Calculated properties

Compound	Symmetry	Case	Functional	Result
RhIr2	I4/mmm	-	PBEsol	resistivity–mean free path product in the basal plane 3.894 10⁻¹⁶ Ω m²; (ρλ)_c 4.689 10⁻¹⁶ Ω m²
Zr2CO	R-3m	[0001] axis strained uniaxially by +1%	r²SCAN+SOC	resistivity–mean free path product in the basal plane 9.687 10⁻¹⁶ Ω m²; (ρλ)_c 30.00 10⁻¹⁶ Ω m²; ΔE vs. the undeformed cell 1.022 meV per atom; axial stress under uniaxial loading (tensile positive) 2.591 GPa
La5Te	P4/mmm	-	PBEsol	resistivity–mean free path product in the basal plane 13.96 10⁻¹⁶ Ω m²; (ρλ)_c 13.94 10⁻¹⁶ Ω m²; Voigt-Reuss-Hill Poisson ratio ν_VRH 0.295; longitudinal acoustic velocity (polycrystalline average) 2.886 km/s; transverse acoustic velocity vT in polycrystalline form 1.556 km/s; ΘD (elastic) 160.7 K
PtAg2	I4/mmm	-	r2SCAN	resistivity–mean free path product in the basal plane 7.894 10⁻¹⁶ Ω m²; (ρλ)_c 13.33 10⁻¹⁶ Ω m²